DFT results

TaI2Cl2 (Immm), point defect V_{I}, 4j site, fractional coordinates 0.5, 0, 0.19, in equilibrium with the competing phases the host would decompose into
functional: r2SCAN+rVV10 with HSE06 band edges
remark: further charges may be stable
formation energy at the VBM for charge state +1: 0.29 eV
formation energy at the VBM for charge state 0: 1.81 eV

PrAgGa2Al (I-4m2)
functional: PET-OMat-S (machine-learned potential)
minimum optical phonon frequency ω_min at the Γ point (imaginary modes negative): 60.28 1/cm

a-Al25Hf12.5O62.5, point defect La_{Hf}, site average, Fermi energy at the valence band edge, referenced to double hexagonal close-packed La and hexagonal close-packed Hf
functional: r²SCAN
remark: the same calculation in HSE06 failed its lab check; a learned potential made the glass
formation energy of the 0 charge state: 2.98 eV
formation energy of the -1 charge state: 3.43 eV

CsTl2NpBr8 (P2/m)
functional: r2SCAN+U
degree of transport spin polarisation: 62 %

Tb3NiSi2 (Pnma), (100) surface, ending in Si over Tb
functional: r²SCAN
average surface stress (fxx + fyy)/2 (positive in tension): 1.3 N/m

RbNaAu2Se2 (Amm2)
functional: r2SCAN+rVV10
Vzz at the Rb nucleus: -6.39 ×10²¹ V/m²
Rb quadrupolar asymmetry parameter ηQ: 0.54
Rb quadrupolar coupling magnitude: 20.6 MHz
highest NQR transition frequency for Rb: 10.8 MHz
Vzz at the Na nucleus: -0.66 ×10²¹ V/m²
Na quadrupolar asymmetry parameter ηQ: 0.80

monoclinic Mo8O23 (P2/c)
functional: r2SCAN+U
incompressibility: 96 GPa

inverse spinel Zn2SnO4 (Imma)
functional: r2SCAN+rVV10
calculated band gap Eg: 1.6 eV

Yb3SiO (Pnma)
functional: r²SCAN
plasma frequency: 0.91 eV
rms electron group velocity at EF: 1.65 ×10⁵ m/s
electrical resistivity times electron MFP: 122 ×10⁻¹⁶ Ω m²
lowest Drude plasma frequency: 0.90 eV
maximum plasma frequency: 0.92 eV
ρλ product along the best axis: 119 ×10⁻¹⁶ Ω m²

amorphous Hf54Zr27Y10Si9 oxide
functional: r2SCAN+rVV10
remark: a learned potential made the glass
mass per unit volume: 7.35 g/cc

2H delafossite CuCrO2
functional: r2SCAN+U and HSE06
εs: 8

BaCrRuP2 (I-4m2)
functional: r2SCAN+SOC
orbital magnetic moment of ruthenium with spins along c: -0.005 μ_B
orbital magnetic moment of phosphorus with spins along c: 0.003 μ_B
Ru orbital magnetic moment (spin quantization axis along a): -0.005 μ_B
P orbital magnetic moment (spin quantization axis along a): 0.001 μ_B

ScZr3 (Imm2)
functional: r²SCAN
reflectance (λ = 450 nm): 60 %
reflectance (λ = 550 nm): 63 %
reflectance (λ = 633 nm): 61 %
reflectance (λ = 650 nm): 60 %

SrAl2Si2O8 (P-3c1)
functional: r²SCAN
avg. Bader vol. (Sr): 17.8 Å³
avg. Bader vol. (Al): 3.5 Å³
avg. Bader vol. (Si): 2.8 Å³
avg. Bader vol. (O): 17.7 Å³

Mn2CoAl2B2 (001) surface (Cmmm), terminated by half a layer of Mn2Co over Al2B2
functional: r²SCAN
average surface stress (fxx + fyy)/2 (positive in tension): 1.4 N/m

Ti2Fe3Sb2 (R3m), for T = 600 K
functional: r²SCAN
κL: 5.0 W m⁻¹ K⁻¹
isotopically pure lattice thermal conductivity: 5.1 W m⁻¹ K⁻¹
lattice thermal conductivity at a crystallite size of 100 nm: 3.9 W m⁻¹ K⁻¹
thermal diffusivity due to phonons: 1.9 mm²/s
volumetric heat capacity at constant volume: 2.66 MJ/(m³ K)
mode-heat-capacity-weighted average anharmonic linewidth as a percentage of frequency: 1.0